Calculated properties

| compound | space group | system | theory | remark | result | measured |
|---|---|---|---|---|---|---|
| ZnKRbF4 | I4mm | - | DFT-r2SCAN | - | average volume per atom 16.0 Å^3/atom | - |
| Sn2Rb2CsF7 | C2/m | - | DFT-r2SCAN | - | average volume per atom 22.9 Å^3/atom | - |
| wurtzite-kesterite ZnAg2SiS4 | - | H_i | r²SCAN with HSE06 band edges | - | ε(1+/1-) − E_v 1.87 eV; E_c − ε(1+/1-) 1.08 eV | - |
| Na4CdU3N8 | R-3m | Cd on Na's site, site 3a at 0 0 0, in equilibrium with the phases into which the crystal would decompose | r²SCAN with HSE06 band edges | - | charge-state +1 formation energy (E_F at the VB maximum) -0.27 eV; charge-state 0 formation energy (E_F at the VB maximum) 1.16 eV | - |
| Hf2Sc2O7 | C2/m | on the lattice of In2Hf2O7 | evGW@r²SCAN | - | calculated min. direct gap 6.808 eV | - |
| SnInCuS4 thiospinel | Imma | - | DFT-r2SCAN | - | elastic stiffness C11 140 GPa; elastic stiffness C12 37.2 GPa; elastic stiffness C13 64.5 GPa; elastic stiffness C22 129 GPa; elastic stiffness C23 63.3 GPa; elastic stiffness C33 108 GPa | - |
| wurtzite AlN | P63mc | +3.38% shear strain between [0001] and [11-20] | DFT-PBEsol | - | lowest ω_opt(Γ) (< 0 if imaginary) 234.9 cm⁻¹; orientationally averaged electronic relative permittivity ε_r,∞ 4.571; long-wavelength index of refraction (isotropic average) 2.138 | unstrained AlN (P63mc): electronic permittivity = 4.6; unstrained AlN (wurtzite, P63mc): refractive index = 2.15 (300 K, infrared) |
| Pt8Pd2ZnHg | I4/mmm | on the lattice of Pt8Ni2ZnHg | DFT-r2SCAN | without LO-TO splitting | maximum zone-center phonon frequency (no LO-TO splitting) 227 cm⁻¹ | - |
| ZrSc2YSb2 | I4mm | neutral V_Y, 30-atom cell, from the pure elements | DFT-r2SCAN | - | formation energy E_f 2.96 eV | - |
| BiAu3Ba2 | Fmmm | - | DFT-r2SCAN | - | perceptual lightness L* 69; a* coordinate in CIELAB color space 5; yellowness (b*) 1; C*_ab 5 | - |
| Sr4CN4 | Pnma | - | DFT-r2SCAN | - | wavenumber of the most intense infrared band 2026 cm⁻¹; band strength A of the most intense IR absorption 2176 km/mol; IR intensity summed over all modes 8175 km/mol; highest polar LO phonon frequency 2059 cm⁻¹ | - |
| Al5Ca2 | C2/m | - | DFT-r2SCAN | - | resistivity–mean free path product along the worst axis 30.1 ×10⁻¹⁶ Ω m² | - |
| P-3m1 Ge2As2Te5 (0001) covered by R3m MoS2 (0001) | - | - | r²SCAN+rVV10 with HSE06 band edges | - | VBO (MoS2 relative to Ge2As2Te5) -0.705 eV; CBO (MoS2 relative to Ge2As2Te5) 0.254 eV | - |
| Zn2Mg4La | P4_2/mnm | - | DFT-r2SCAN | - | principal EFG component V_zz at the La site 0.95 ×10²¹ V/m²; asymmetry parameter of the electric field gradient at La 0.58; absolute value of the nuclear quadrupole coupling constant of lanthanum 4.71 MHz; highest nuclear quadrupole resonance frequency of lanthanum 0.975 MHz; principal EFG component V_zz at the Mg site 0.38 ×10²¹ V/m²; asymmetry parameter of the electric field gradient at Mg 0.77 | - |
| Zr5Sb3Se | P6_3/mcm | - | DFT-r2SCAN | - | interband ε_2 at 3 eV 12; interband ε_2 at 5 eV 12 | - |
| BrI | Cmcm | started as Cmc21 | r²SCAN+D3(BJ) | - | average volume per atom 37.4 Å^3/atom | - |